Simulation summary

| Crystal | Space group | System | Functional | Remark | Result | lab value |
|---|---|---|---|---|---|---|
| Cs2LiPuBr6 | P-3m1 | - | r²SCAN+rVV10 | - | magnitude of the Pu spin magnetic moment with spin-orbit coupling 4.61 Bohr magnetons | - |
| (11-20) InSbTe2 surface | R3m | 6.4-Å-thick slab | PBEsol | - | surface ionization potential 4.28 eV | - |
| Sr2ZnAs2 | Ibam | - | r²SCAN+rVV10 | - | average volume per atom 26.6 Å3/atom | - |
| Sc3GaO | Pm-3m | - | r2SCAN | - | interband ε_2 at 0.5 eV 1.6; interband ε_2 at 0.75 eV 14; interband ε_2 at 1 eV 16; interband ε_2 at 1.25 eV 12; interband ε_2 at 1.5 eV 14; interband ε_2 at 2 eV 18 | - |
| Pb2MgSn2S5 | R-3m | - | PBEsol | - | lowest zone-center optical phonon frequency (negative if imaginary) 37.73 cm-1 | - |
| CuInSe2 (copper indium selenide) | I-42m | at T = 300 K | r²SCAN+rVV10 | - | lattice thermal conductivity 2.1 W/m·K; k_L (no isotope scattering) 2.1 W/m·K; lattice thermal conductivity κ_L for 100 nm grains 1.6 W/m·K; lattice contribution to the thermal diffusivity 1.4 mm²/s; ρc_v 1.54 MJ/(m³ K); mode-heat-capacity-weighted average anharmonic linewidth as a percentage of frequency 4.1 | CuInSe2 (chalcopyrite, I-42d): thermal conductivity = 3.7 W/(m K) (300 K) |
| Ba2Si3O8 (dibarium trisilicate) | P2_1/c | Ba self-interstitial (Ba(i)) | r²SCAN with HSE06 band edges | further charges may be stable | no. of unpaired e⁻ (charge +2) 0.00; no. of unpaired e⁻ (charge +1) 1 | - |
| Ta2Nb8Rh | C2/m | - | r2SCAN | - | worst-axis resistivity scaling figure of merit ρ_0 × λ 10.6 ×10⁻¹⁶ Ω m² | - |
| Nb2Ru3 | I4/mmm | - | r2SCAN | - | average volume per atom 15.6 Å3/atom | - |
| LaNiSn | Pnma | - | r2SCAN | - | density of states at the Fermi level with spin-orbit coupling 0.69 per eV per atom | - |
| PdSnSe4 | P2/m | - | HSE06 | - | theoretical energy band gap 0.00 eV | - |
| Cs2SrCaAs2 | P-4m2 | - | r²SCAN+rVV10 | - | absolute value of eQV_zz/h at the strontium nucleus 34.4 MHz; highest-frequency Sr NQR line 5.73 MHz; EFG V_zz (Ca) 2.13 ×10²¹ V/m²; η_Q(Ca) 0.00; absolute value of eQV_zz/h at the calcium nucleus 2.10 MHz; highest-frequency Ca NQR line 0.450 MHz | - |
| (001) Zr3TiO8 surface | I-42m | - | band alignment in G0W0 (on r²SCAN's bands) | - | E_vac − E_VBM (G0W0, lowest-energy surface) 8.94 eV; depth of the G0W0 conduction band minimum below the vacuum level at the most stable surface 3.42 eV | - |
| Zr2Ni3Al5 | Cmc2_1 | - | r2SCAN | - | unscreened plasma energy of the conduction electrons 3.11 eV; lowest bare plasma energy over all polarisations 1.50 eV; first (lowest) plasmon energy 17.09 eV; solar absorptance of an opaque sample 45 %; T_vis of a 10 nm film 25 %; bandwidth of hyperbolic dispersion 0.00 eV | - |
| Ac2Mg6Si3 | P-62m | - | r2SCAN | - | absorption cross section per unit volume of a small sphere in water from 400 to 700 nm 11 μm²/μm³; absorption cross section per unit volume of a small sphere in water from 700 to 1350 nm 2.8 μm²/μm³ | - |
| NiSb contact on InAlAs2 (110) | - | - | r2SCAN | - | areal energy density of the interface 0.87 J/m^2 | - |
| KCa2BiO5 | Immm | - | HSE06 | doubtful: two programs disagree under PBEsol | theoretical energy band gap 2.99 eV | - |
| Mn3Pt7 | Cmmm | elements: metals | r2SCAN | - | formation energy of the most stable exchange antisite pair 0.45 eV | - |
| Ti2Fe2Rh2InAl | P-4m2 | - | r2SCAN | - | mean Ti Bader volume 9.8 Å^3; mean Fe Bader volume 14.7 Å^3; mean Rh Bader volume 21.5 Å^3; mean In Bader volume 16.6 Å^3; mean Al Bader volume 7.1 Å^3 | - |
| KPdF4 | Cmcm | - | r²SCAN shifted to the HSE06 gap | - | theoretical offset of the absorption onset above the band gap 0.70 eV; optical absorption edge at 10 μm⁻¹ (direct transitions only) 2.46 eV; coefficient of direct absorption for 589 nm light 0.00 per μm; photovoltaic efficiency limit of a 0.5 μm film from direct optical transitions 8.8 % | - |
| InxGa1−xSb (x = 0.5)/InxGa1−xSb (x = 0.6875) heterojunction, strained to In0.6875Ga0.3125Sb (001) | - | - | HSE06 with spin–orbit coupling | - | CBO (In0.6875Ga0.3125Sb − In0.5Ga0.5Sb) -0.039 eV; VBO (In0.5Ga0.5Sb − In0.6875Ga0.3125Sb) 0.033 eV; theoretical energy gap of In0.5Ga0.5Sb 0.102 eV; theoretical energy gap of In0.6875Ga0.3125Sb 0.096 eV | - |
| HfNb2C2 | R-3m | - | LDA | - | average volume per atom 12.9 Å3/atom | - |
| Fe2RuGa | P4/mmm | - | r2SCAN | - | mean Fe Bader volume 11.4 Å^3; mean Ru Bader volume 16.7 Å^3; mean Ga Bader volume 12.5 Å^3 | - |
| CsK2Pb2Br7 | Imm2 | - | r²SCAN+rVV10 | - | EFG V_zz (Cs) 0.79 ×10²¹ V/m²; η_Q(Cs) 0.97; absolute value of eQV_zz/h at the cesium nucleus 0.065 MHz; highest-frequency Cs NQR line 0.013 MHz; EFG V_zz (K) 1.27 ×10²¹ V/m²; η_Q(K) 0.15 | - |